Crystal	Symmetry	Functional	Result
Tl2O	R-3m	r2SCAN+D4	unit cell volume (hexagonal axes) 415.5 Å³; number of atoms in the cell 18
Lu3SnC	Pm-3m, cubic	PBEsol	unit cell volume 103.1 Å³; number of formula units Z 1; volume per atom 20.63 Å³
Gd2RuGa6	Fm-3m	r²SCAN	unit cell volume (36 atoms) 668.9 Å³
LaSi2NbO8	I-4m2, tetragonal	SevenNet-l3i5 (machine-learned potential)	unit cell volume 291.3 Å³; number of atoms in the cell 24; volume per atom 12.14 Å³
CaY2Cu3Si3	P-6m2	r²SCAN	unit cell volume 172.3 Å³; number of formula units Z 1
Rh2PdSn4	C2/m, monoclinic	r²SCAN	unit cell volume (Z = 2) 285.0 Å³
CdHgTe2	P-6m2, hexagonal	PBE	unit cell volume 143.7 Å³; number of formula units Z 1
Pa3Os2RhP3	I4_1md, tetragonal	r²SCAN	unit cell volume 668.2 Å³; number of atoms in the cell 36
NaLi2LaP2	P-3m1, trigonal	r²SCAN	unit cell volume (Z = 1) 114.4 Å³
L12 TaCo3	Pm-3m, cubic	PBEsol	unit cell volume 46.16 Å³; number of formula units Z 1
MgPb3S2Se2	R-3m, rhombohedral	r²SCAN	unit cell volume (hexagonal axes, 24 atoms) 617.0 Å³
Hf2IrSi2	P4/mbm	PBEsol	unit cell volume 159.4 Å³; number of atoms in the cell 10; volume per atom 15.94 Å³
A-type scandia	-	r²SCAN	unit cell volume (Z = 1) 55.40 Å³
MgZn4Te5	I-4, tetragonal	PBEsol	unit cell volume 579.0 Å³; number of formula units Z 2
Mg2Co12B7	Pm, monoclinic	r²SCAN	unit cell volume (Z = 1) 196.8 Å³
Cs3Gd2Cl9	R-3c, rhombohedral	r2SCAN+rVV10	unit cell volume (hexagonal axes, 84 atoms) 2654 Å³
ZrO2	P42/nmc	PBEsol	unit cell volume 66.37 Å³; number of atoms in the cell 6; volume per atom 11.06 Å³
Hf5VSb2	I4/mcm	r²SCAN	unit cell volume (32 atoms) 672.6 Å³
Na2UO4	Cmmm	r²SCAN	unit cell volume (14 atoms) 226.1 Å³
scacchite (MnCl2)	R-3m	optB88-vdW	unit cell volume (hexagonal axes) 203.4 Å³; number of atoms in the cell 9
Pt2SnSe3	P-3m1, trigonal	r2SCAN+rVV10	unit cell volume 253.3 Å³; number of atoms in the cell 12
TiTa	P4/nmm	r²SCAN	unit cell volume (Z = 2) 70.57 Å³
SrPb2SnO	P4/mmm, tetragonal	HSE06	unit cell volume (Z = 1) 128.0 Å³; volume per atom 25.60 Å³
Ag3Cd3Ga11Te20	R3	r2SCAN+rVV10	unit cell volume (hexagonal axes) 3337 Å³; number of formula units Z 3
InGa2PAs2	Cm, monoclinic	LDA	unit cell volume (12 atoms) 276.2 Å³; volume per atom 23.02 Å³
Er5O4(SeO3)2Cl3	C2/m, monoclinic	r²SCAN	unit cell volume (Z = 2) 624.8 Å³
Mg3TaNb2Pt6	Cmmm, orthorhombic	HSE06	unit cell volume 377.4 Å³; number of atoms in the cell 24
Sc2TiNbGe2	P-4m2, tetragonal	LAK	unit cell volume 115.8 Å³; number of atoms in the cell 6; volume per atom 19.30 Å³
HfTi2Ru3Al6	Imm2, orthorhombic	LDA	unit cell volume (Z = 2) 343.1 Å³
MgRhZn	Imma, orthorhombic	mBEEF	unit cell volume 185.7 Å³; number of formula units Z 4; volume per atom 15.47 Å³
Cu2InS3	Cc, monoclinic	r²SCAN	unit cell volume 475.4 Å³; number of atoms in the cell 24; volume per atom 19.81 Å³
Li2CaPH	Cmcm, orthorhombic	PBEsol	unit cell volume (20 atoms) 291.0 Å³